Calculated properties

We ran r2SCAN meta-GGA on rhombohedral CaCu9Ag2 in R-3m and found that its EFG tensor eigenvalue Vzz for Ca is 1.57 ×10²¹ V/m², its Ca quadrupolar asymmetry parameter ηQ is 0.00, its Ca quadrupolar coupling magnitude is 1.55 MHz, its highest-frequency Ca NQR line is 0.332 MHz, its EFG tensor eigenvalue Vzz for Ag is 1.16 ×10²¹ V/m² and its Ag quadrupolar asymmetry parameter ηQ is 0.00.